Holes in MgZnO2 (P3m1) was studied in r2SCAN + SOC, where its absolute Seebeck coefficient S(T = 300 K) at doping level N = 1e+18 cm⁻³ equals 677 μV/K, its absolute Seebeck coefficient S(T = 300 K) at doping level N = 1e+19 cm⁻³ equals 480 μV/K, its absolute Seebeck coefficient S(T = 300 K) at doping level N = 1e+20 cm⁻³ equals 288 μV/K and its absolute Seebeck coefficient S(T = 300 K) at doping level N = 1e+21 cm⁻³ equals 117 μV/K.
Conduction electrons in L-Mg$_2$NF was studied in HSE06 + SOC, where its absolute Seebeck coefficient S(T = 300 K) at doping level N = 1e+18 cm⁻³ equals -343 μV/K, its absolute Seebeck coefficient S(T = 300 K) at doping level N = 1e+19 cm⁻³ equals -160 μV/K and its absolute Seebeck coefficient S(T = 300 K) at doping level N = 1e+20 cm⁻³ equals -44 μV/K.
Within r2SCAN + SOC, free holes in Sc$_{11}$Nb$_3$O$_{24}$ (P1, No. 1) is found to have an absolute Seebeck coefficient S(T = 300 K) at doping level N = 1e+18 cm⁻³ of 684 μV/K, an absolute Seebeck coefficient S(T = 300 K) at doping level N = 1e+19 cm⁻³ of 487 μV/K, an absolute Seebeck coefficient S(T = 300 K) at doping level N = 1e+20 cm⁻³ of 296 μV/K and an absolute Seebeck coefficient S(T = 300 K) at doping level N = 1e+21 cm⁻³ of 131 μV/K.
Within r2SCAN + SOC, free holes in GeRuSe (Pmn2$_1$, No. 31) (remark: The undoped crystal's own electrons and holes change the coefficient by 10 μV/K or more up to 10¹⁸ per cm³ at 600 K and up to 10²⁰ at 900 K, and the second set's often at heavier doping and lower temperature too. Those values, of which some even have their sign reversed, hang on the gap, and on giving electrons and holes the same relaxation time. r2SCAN usually makes a gap too narrow. HSE06 gives these bands a gap of 1.10 eV) is found to have an absolute Seebeck coefficient S(T = 300 K) at doping level N = 1e+18 cm⁻³ of 646 μV/K, an absolute Seebeck coefficient S(T = 300 K) at doping level N = 1e+19 cm⁻³ of 449 μV/K, an absolute Seebeck coefficient S(T = 300 K) at doping level N = 1e+20 cm⁻³ of 258 μV/K and an absolute Seebeck coefficient S(T = 300 K) at doping level N = 1e+21 cm⁻³ of 113 μV/K.
Holes in ZrP2 (Pnma) was studied in r2SCAN + SOC (remark: The undoped crystal's own electrons and holes change the coefficient by 10 μV/K or more up to 10²¹ per cm³ at 300 K, up to 10²¹ at 600 K and up to 10²¹ at 900 K, and the second set's often at heavier doping and lower temperature too. Those values, of which some even have their sign reversed, hang on the overlap, and on giving electrons and holes the same relaxation time. r2SCAN can close a real gap. HSE06 gives these bands no gap), where its absolute Seebeck coefficient S(T = 300 K) at doping level N = 1e+20 cm⁻³ equals -3 μV/K and its absolute Seebeck coefficient S(T = 300 K) at doping level N = 1e+21 cm⁻³ equals -2 μV/K.
Conduction electrons in Cd$_4$SiS$_6$ (Cc, No. 9) was studied in r2SCAN + SOC, where its absolute Seebeck coefficient S(T = 300 K) at doping level N = 1e+18 cm⁻³ equals -303 μV/K, its absolute Seebeck coefficient S(T = 300 K) at doping level N = 1e+19 cm⁻³ equals -128 μV/K and its absolute Seebeck coefficient S(T = 300 K) at doping level N = 1e+20 cm⁻³ equals -35 μV/K.
Conduction electrons in MgCd$_7$O$_8$ (P3m1, No. 156) was studied in HSE06 + SOC, where its absolute Seebeck coefficient S(T = 300 K) at doping level N = 1e+18 cm⁻³ equals -295 μV/K, its absolute Seebeck coefficient S(T = 300 K) at doping level N = 1e+19 cm⁻³ equals -122 μV/K and its absolute Seebeck coefficient S(T = 300 K) at doping level N = 1e+20 cm⁻³ equals -33 μV/K.
Free holes in Ca$_2$NCl (R$\bar{3}$m, No. 166) was studied in r2SCAN + SOC (remark: The holes are so heavy that they may hop rather than move in bands, which the calculation assumes), where its absolute Seebeck coefficient S(T = 300 K) at doping level N = 1e+18 cm⁻³ equals 846 μV/K, its absolute Seebeck coefficient S(T = 300 K) at doping level N = 1e+19 cm⁻³ equals 647 μV/K, its absolute Seebeck coefficient S(T = 300 K) at doping level N = 1e+20 cm⁻³ equals 449 μV/K and its absolute Seebeck coefficient S(T = 300 K) at doping level N = 1e+21 cm⁻³ equals 251 μV/K.
Within HSE06 + SOC, free holes in Pb$_2$O(SeO$_4$) (C2/m, No. 12) is found to have an absolute Seebeck coefficient S(T = 300 K) at doping level N = 1e+18 cm⁻³ of 625 μV/K, an absolute Seebeck coefficient S(T = 300 K) at doping level N = 1e+19 cm⁻³ of 427 μV/K, an absolute Seebeck coefficient S(T = 300 K) at doping level N = 1e+20 cm⁻³ of 231 μV/K and an absolute Seebeck coefficient S(T = 300 K) at doping level N = 1e+21 cm⁻³ of 57 μV/K.
Within r2SCAN + SOC, free holes in double perovskite Ba$_2$MgTeO$_6$ is found to have an absolute Seebeck coefficient S(T = 300 K) at doping level N = 1e+18 cm⁻³ of 744 μV/K, an absolute Seebeck coefficient S(T = 300 K) at doping level N = 1e+19 cm⁻³ of 545 μV/K, an absolute Seebeck coefficient S(T = 300 K) at doping level N = 1e+20 cm⁻³ of 348 μV/K and an absolute Seebeck coefficient S(T = 300 K) at doping level N = 1e+21 cm⁻³ of 161 μV/K.
Within r2SCAN + SOC, conduction electrons in Pb$_2$CdUO$_6$ (P2$_1$/c, No. 14) (remark: The undoped crystal's own electrons and holes change the coefficient by 10 μV/K or more up to 10¹⁸ per cm³ at 900 K, and the second set's often at heavier doping and lower temperature too. Those values hang on the gap, and on giving electrons and holes the same relaxation time. r2SCAN usually makes a gap too narrow. HSE06 gives these bands a gap of 2.98 eV; The electrons are so heavy that they may hop rather than move in bands, which the calculation assumes) is found to have an absolute Seebeck coefficient S(T = 300 K) at doping level N = 1e+18 cm⁻³ of -795 μV/K, an absolute Seebeck coefficient S(T = 300 K) at doping level N = 1e+19 cm⁻³ of -597 μV/K, an absolute Seebeck coefficient S(T = 300 K) at doping level N = 1e+20 cm⁻³ of -398 μV/K and an absolute Seebeck coefficient S(T = 300 K) at doping level N = 1e+21 cm⁻³ of -199 μV/K.
Within r2SCAN + SOC, electrons in BaCO3 (R3m) is found to have an absolute Seebeck coefficient S(T = 300 K) at doping level N = 1e+18 cm⁻³ of -553 μV/K, an absolute Seebeck coefficient S(T = 300 K) at doping level N = 1e+19 cm⁻³ of -356 μV/K, an absolute Seebeck coefficient S(T = 300 K) at doping level N = 1e+20 cm⁻³ of -170 μV/K and an absolute Seebeck coefficient S(T = 300 K) at doping level N = 1e+21 cm⁻³ of -46 μV/K.